Calculated properties

DFT-PBEsol gives ZrTi2Nb6 (001) (space group C2/m) (slab thickness = 14.0 Å) a surface energy σ of 2.22 J/m².
r²SCAN+rVV10 predicts that SbSiTe3 (space group R-3) (evaluated at temperature T = 600 K) has a median vg (heat carriers, highest-κ direction) of 1.3 km s⁻¹ and a τ_median of heat carriers along the axis of largest κ of 9.1 ps.
DFT (r2SCAN) predicts that SrZn2Si2 (space group I4/mmm) has a magnitude of the Zn quadrupole coupling constant of 7.77 MHz, a position of the highest-frequency peak in the zinc NQR spectrum of 2.33 MHz, a silicon electric field gradient (Vzz) of 1.93 ×10²¹ V/m² and a Si-site field-gradient asymmetry parameter of 0.00.
DFT (r2SCAN) predicts that NaMn(SeO4)2 (space group C2/m) has a separation of the two highest valence bands in the VBM spin channel of 1.01 eV.
r²SCAN+U predicts that RbTl2PuCl6 (space group P2_1/c) has a net magnetization of 0.17 T.
DFT (r2SCAN) predicts that SrNiCuSi (space group P-3m1) has a Ni 3d orbital occupancy per atom of 9.0, a barycentre of the filled part of the Ni 3d band referenced to the Fermi energy of -1.89 eV, a Cu 3d orbital occupancy per atom of 9.8, a barycentre of the filled part of the Cu 3d band referenced to the Fermi energy of -3.71 eV, a Si 3p orbital occupancy per atom of 3.7 and a barycentre of the filled part of the Si 3p band referenced to the Fermi energy of -3.29 eV.
r²SCAN+U predicts that NiAl2GeO6 (space group R3) has a dNN(Al–O) of 1.84 Å, a dNN(Ge–O) of 1.87 Å and a dNN(Ni–O) of 2.00 Å.
DFT-PBEsol predicts that gamma′-Ni3Al (space group Pm-3m) (+1.6% biaxial strain in the (001) plane, other dimensions held) has a lowest Γ-point phonon frequency excluding acoustic modes (imaginary reported as negative) of 198.7 1/cm.
r²SCAN+rVV10 predicts that I41md NbAs(001) on Pnma GeS(100) has a minimum distance across the interface d_min of 2.45 Å.
r²SCAN+rVV10 predicts that Cu3Au(111) on SnO(001) (litharge structure) (remark: this method failed a lab check: a work of adhesion's change between two substrates) has an ideal work of separation of 1.16 J/m², a Wad (capped at 2γ_metal) of 1.16 J/m² and a θc of 107 deg.
r²SCAN+rVV10 gives InAsS3 (101) (space group Pnma) (As termination above S and S) an offset of the empty surface band minimum below the bulk CBM of 0.58 eV and an isotropic surface stress f (tensile positive) of 0.4 N/m.
DFT (r2SCAN) predicts that the Er3Si5/Si(001) interface, with interfacial O has a specific interfacial energy of 0.00 J/m².
DFT (r2SCAN) gives Pt5InSb (space group P4/mmm) a magnitude of the Sb quadrupole coupling constant of 22.6 MHz and a position of the highest-frequency peak in the antimony NQR spectrum of 6.77 MHz.
DFT (r2SCAN) predicts that BaCaF4 (space group P4/mmm) has a bulk modulus of 72 GPa.
DFT-PBEsol predicts that Ti3RuAl2 (space group P4/mmm) has an average volume per atom of 15.4 Å³/atom.
DFT-PBEsol gives MoIr3Ni2 (space group C2/m) a N(E) within ~0.2 eV of EF of 0.939 states/eV per atom, an isotropic shear modulus μ (Hill approximation) of 159.4 GPa, a Hill Young's modulus EH of 409.4 GPa, a Voigt-Reuss-Hill Poisson ratio ν_VRH of 0.284, a longitudinal wave speed cL in a polycrystal of 5.643 km s⁻¹ and a polycrystalline shear wave velocity of 3.098 km s⁻¹.
r²SCAN+rVV10 and r²SCAN predicts that HgCd2S3 (space group Cc) has a maximum e33 over all directions of 0.54 C m⁻², a longitudinal d_max of 11.7 pC/N, a highest piezoelectric d constant for shear deformation of 20.2 pC/N, an absolute value of the hydrostatic piezoelectric modulus dh of 0.1 pC/N, a maximum longitudinal piezoelectric voltage coefficient of 98.0 mV m/N and a highest electromechanical coupling constant K² (thickness mode) of 2.7 %.
DFT-PBEsol predicts that ZnHg4Se2Te3 (space group I-4m2) (-1% isotropic strain within the (001) plane) has an E_strained − E_unstrained of 0.890 meV per atom and an average in-plane stress (σxx + σyy)/2 (tensile > 0) of -0.450 GPa.
DFT (r2SCAN) gives YAu2Al2 (space group I4/mmm) (remark: metallic, and in good metals electrons carry most of the heat) a κel at 300 K from the Wiedemann–Franz relation of 46 W/m·K, a B/G of 3.33, a longitudinal speed of sound of 4.17 km s⁻¹, a shear wave velocity of 1.93 km s⁻¹, a Debye sound velocity vD of 2.18 km s⁻¹, a Debye temperature θD of 240 K and an amorphous limit of the lattice thermal conductivity of 0.61 W/m·K.
PET-OMat-S (machine-learned potential) gives LaErNi4Ga2 (space group P-6m2) a bulk modulus of 88 GPa.
r²SCAN with HSE06 band edges predicts that a native Si interstitial (Si_i) in zinc-blende GeSi (defect formation energy minimized over growth conditions) has a midgap formation energy of 3.93 eV.
r²SCAN+U gives ZrWO4 (space group I4_1/amd) (evaluated at temperature T = 600 K) a cubic force at classical thermal amplitudes (% of harmonic) of 18, a percent 4-phonon contribution to τ⁻¹ of heat-carrying phonons of 7 and a wave-like tunneling share of κL in percent of 17.
r²SCAN0 gives orthorhombic perovskite calcium zirconium trioxide a formation enthalpy of -3.65 eV per atom. Experimentally, it has a formation enthalpy of -1765.2 kJ/mol (298 K).
r²SCAN+rVV10 predicts that amorphous Ge48S37Se15 (remark: a learned potential made the glass) has a harmonic heat capacity at 500 K of 0.413 J g⁻¹ K⁻¹ and a harmonic heat capacity at 600 K of 0.417 J g⁻¹ K⁻¹.